Calculated properties

## strontium oxide (SrO3) [Aea2]
r²SCAN results
vibrational free energy F_vib at T = 50 K: 61 meV per atom
vibrational free energy F_vib at T = 100 K: 58 meV per atom
vibrational free energy F_vib at T = 200 K: 45 meV per atom
vibrational free energy F_vib at T = 298 K: 24 meV per atom
vibrational free energy F_vib at T = 600 K: -78 meV per atom
vibrational free energy F_vib at T = 1000 K: -269 meV per atom

## stannite CuZn2InS4 [I-42m]
r²SCAN results
vibrational free energy F_vib at T = 50 K: 37 meV per atom
vibrational free energy F_vib at T = 100 K: 33 meV per atom
vibrational free energy F_vib at T = 200 K: 16 meV per atom
vibrational free energy F_vib at T = 298 K: -11 meV per atom
vibrational free energy F_vib at T = 600 K: -137 meV per atom
vibrational free energy F_vib at T = 1000 K: -363 meV per atom

## cesium barium uranium sulfide (Cs2Ba2US6) [C2/m]
r2SCAN+rVV10 results
vibrational free energy F_vib at T = 50 K: 26 meV per atom
vibrational free energy F_vib at T = 100 K: 20 meV per atom
vibrational free energy F_vib at T = 200 K: -5 meV per atom
vibrational free energy F_vib at T = 298 K: -41 meV per atom
vibrational free energy F_vib at T = 600 K: -194 meV per atom
vibrational free energy F_vib at T = 1000 K: -457 meV per atom

## Cs2LiY(BH4)6 [Fm-3]
r²SCAN results
vibrational free energy F_vib at T = 50 K: 194 meV per atom
vibrational free energy F_vib at T = 100 K: 192 meV per atom
vibrational free energy F_vib at T = 200 K: 185 meV per atom
vibrational free energy F_vib at T = 298 K: 173 meV per atom
vibrational free energy F_vib at T = 600 K: 118 meV per atom
vibrational free energy F_vib at T = 1000 K: 6 meV per atom

## rubidium copper gold bromide (Rb2CuAuBr6) [I4/mmm]
r2SCAN+rVV10 results
vibrational free energy F_vib at T = 50 K: 14 meV per atom
vibrational free energy F_vib at T = 100 K: 3 meV per atom
vibrational free energy F_vib at T = 200 K: -34 meV per atom
vibrational free energy F_vib at T = 298 K: -82 meV per atom
vibrational free energy F_vib at T = 600 K: -275 meV per atom
vibrational free energy F_vib at T = 1000 K: -590 meV per atom

## AgIrTeO6 [P-31c]
r²SCAN results
vibrational free energy F_vib at T = 50 K: 64 meV per atom
vibrational free energy F_vib at T = 100 K: 62 meV per atom
vibrational free energy F_vib at T = 200 K: 51 meV per atom
vibrational free energy F_vib at T = 298 K: 32 meV per atom
vibrational free energy F_vib at T = 600 K: -61 meV per atom
vibrational free energy F_vib at T = 1000 K: -240 meV per atom

## TiAuIn [F-43m]
r²SCAN results
vibrational free energy F_vib at T = 50 K: 27 meV per atom
vibrational free energy F_vib at T = 100 K: 23 meV per atom
vibrational free energy F_vib at T = 200 K: 2 meV per atom
vibrational free energy F_vib at T = 298 K: -30 meV per atom
vibrational free energy F_vib at T = 600 K: -172 meV per atom
vibrational free energy F_vib at T = 1000 K: -419 meV per atom

## BaMnSiSe4 [P2_1/m]
r2SCAN+rVV10 results
vibrational free energy F_vib at T = 50 K: 28 meV per atom
vibrational free energy F_vib at T = 100 K: 22 meV per atom
vibrational free energy F_vib at T = 200 K: -3 meV per atom
vibrational free energy F_vib at T = 298 K: -38 meV per atom
vibrational free energy F_vib at T = 600 K: -190 meV per atom
vibrational free energy F_vib at T = 1000 K: -449 meV per atom

## SrHf(BO3)2 [R-3]
r²SCAN results
vibrational free energy F_vib at T = 50 K: 94 meV per atom
vibrational free energy F_vib at T = 100 K: 92 meV per atom
vibrational free energy F_vib at T = 200 K: 83 meV per atom
vibrational free energy F_vib at T = 298 K: 68 meV per atom
vibrational free energy F_vib at T = 600 K: -10 meV per atom
vibrational free energy F_vib at T = 1000 K: -164 meV per atom

## MnPtGeO6 [P-31c]
r2SCAN+U results
vibrational free energy F_vib at T = 50 K: 78 meV per atom
vibrational free energy F_vib at T = 100 K: 77 meV per atom
vibrational free energy F_vib at T = 200 K: 71 meV per atom
vibrational free energy F_vib at T = 298 K: 59 meV per atom
vibrational free energy F_vib at T = 600 K: -11 meV per atom
vibrational free energy F_vib at T = 1000 K: -159 meV per atom

## cubic Lu2Ge2O7
r²SCAN results
vibrational free energy F_vib at T = 50 K: 71 meV per atom
vibrational free energy F_vib at T = 100 K: 70 meV per atom
vibrational free energy F_vib at T = 200 K: 61 meV per atom
vibrational free energy F_vib at T = 298 K: 46 meV per atom
vibrational free energy F_vib at T = 600 K: -36 meV per atom
vibrational free energy F_vib at T = 1000 K: -199 meV per atom

## Sr-åkermanite (Sr2MgSi2O7) [P-42_1m]
r²SCAN results
vibrational free energy F_vib at T = 50 K: 80 meV per atom
vibrational free energy F_vib at T = 100 K: 78 meV per atom
vibrational free energy F_vib at T = 200 K: 69 meV per atom
vibrational free energy F_vib at T = 298 K: 54 meV per atom
vibrational free energy F_vib at T = 600 K: -28 meV per atom
vibrational free energy F_vib at T = 1000 K: -189 meV per atom

## NbOBr3 [P-42_1m]
r2SCAN+rVV10 results
vibrational free energy F_vib at T = 50 K: 35 meV per atom
vibrational free energy F_vib at T = 100 K: 29 meV per atom
vibrational free energy F_vib at T = 200 K: 7 meV per atom
vibrational free energy F_vib at T = 298 K: -26 meV per atom
vibrational free energy F_vib at T = 600 K: -169 meV per atom
vibrational free energy F_vib at T = 1000 K: -417 meV per atom

## SrSn3S4 [Pm]
r2SCAN+rVV10 results
vibrational free energy F_vib at T = 50 K: 27 meV per atom
vibrational free energy F_vib at T = 100 K: 21 meV per atom
vibrational free energy F_vib at T = 298 K: -36 meV per atom
vibrational free energy F_vib at T = 600 K: -183 meV per atom
vibrational free energy F_vib at T = 1000 K: -439 meV per atom

## Co2(SeO3)F2 [Pnma]
r2SCAN+U results
vibrational free energy F_vib at T = 50 K: 60 meV per atom
vibrational free energy F_vib at T = 100 K: 58 meV per atom
vibrational free energy F_vib at T = 200 K: 48 meV per atom
vibrational free energy F_vib at T = 298 K: 30 meV per atom
vibrational free energy F_vib at T = 600 K: -64 meV per atom
vibrational free energy F_vib at T = 1000 K: -244 meV per atom

## Sb2O2(SO4) [P2_12_12]
r2SCAN+rVV10 results
vibrational free energy F_vib at T = 50 K: 79 meV per atom
vibrational free energy F_vib at T = 100 K: 76 meV per atom
vibrational free energy F_vib at T = 200 K: 64 meV per atom
vibrational free energy F_vib at T = 298 K: 46 meV per atom
vibrational free energy F_vib at T = 600 K: -45 meV per atom
vibrational free energy F_vib at T = 1000 K: -218 meV per atom

## BiCrSnO6 [P42nm]
r2SCAN+U results
vibrational free energy F_vib at T = 50 K: 69 meV per atom
vibrational free energy F_vib at T = 100 K: 68 meV per atom
vibrational free energy F_vib at T = 200 K: 60 meV per atom
vibrational free energy F_vib at T = 298 K: 45 meV per atom
vibrational free energy F_vib at T = 600 K: -37 meV per atom
vibrational free energy F_vib at T = 1000 K: -200 meV per atom

## cesium rubidium protactinium selenide (Cs2RbPaSe4) [P2/m]
r2SCAN+rVV10 results
vibrational free energy F_vib at T = 50 K: 16 meV per atom
vibrational free energy F_vib at T = 100 K: 7 meV per atom
vibrational free energy F_vib at T = 200 K: -25 meV per atom
vibrational free energy F_vib at T = 298 K: -70 meV per atom
vibrational free energy F_vib at T = 600 K: -250 meV per atom
vibrational free energy F_vib at T = 1000 K: -549 meV per atom

## Rh2O3(III)-type In2O3
r²SCAN results
vibrational free energy F_vib at T = 50 K: 60 meV per atom
vibrational free energy F_vib at T = 100 K: 59 meV per atom
vibrational free energy F_vib at T = 200 K: 49 meV per atom
vibrational free energy F_vib at T = 298 K: 31 meV per atom
vibrational free energy F_vib at T = 600 K: -60 meV per atom
vibrational free energy F_vib at T = 1000 K: -237 meV per atom

## Al11O15N [P1]
r²SCAN results
vibrational free energy F_vib at T = 50 K: 93 meV per atom
vibrational free energy F_vib at T = 100 K: 93 meV per atom
vibrational free energy F_vib at T = 200 K: 89 meV per atom
vibrational free energy F_vib at T = 298 K: 81 meV per atom
vibrational free energy F_vib at T = 600 K: 25 meV per atom
vibrational free energy F_vib at T = 1000 K: -101 meV per atom

## B20 RuGe
r²SCAN results
vibrational free energy F_vib at T = 50 K: 36 meV per atom
vibrational free energy F_vib at T = 100 K: 33 meV per atom
vibrational free energy F_vib at T = 200 K: 18 meV per atom
vibrational free energy F_vib at T = 298 K: -8 meV per atom
vibrational free energy F_vib at T = 600 K: -129 meV per atom
vibrational free energy F_vib at T = 1000 K: -348 meV per atom

## titanium manganese cobalt germanide (TiMnCoGe) [F-43m]
r²SCAN results
vibrational free energy F_vib at T = 50 K: 45 meV per atom
vibrational free energy F_vib at T = 100 K: 44 meV per atom
vibrational free energy F_vib at T = 200 K: 33 meV per atom
vibrational free energy F_vib at T = 298 K: 13 meV per atom
vibrational free energy F_vib at T = 600 K: -89 meV per atom
vibrational free energy F_vib at T = 1000 K: -283 meV per atom

## Na3Gd(BO3)2 [P2_1/c]
r²SCAN results
vibrational free energy F_vib at T = 50 K: 81 meV per atom
vibrational free energy F_vib at T = 100 K: 80 meV per atom
vibrational free energy F_vib at T = 200 K: 70 meV per atom
vibrational free energy F_vib at T = 298 K: 52 meV per atom
vibrational free energy F_vib at T = 600 K: -35 meV per atom
vibrational free energy F_vib at T = 1000 K: -203 meV per atom

## 2H-MoSe2
r2SCAN+rVV10 results
vibrational free energy F_vib at T = 50 K: 38 meV per atom
vibrational free energy F_vib at T = 100 K: 35 meV per atom
vibrational free energy F_vib at T = 200 K: 20 meV per atom
vibrational free energy F_vib at T = 298 K: -5 meV per atom
vibrational free energy F_vib at T = 600 K: -123 meV per atom
vibrational free energy F_vib at T = 1000 K: -340 meV per atom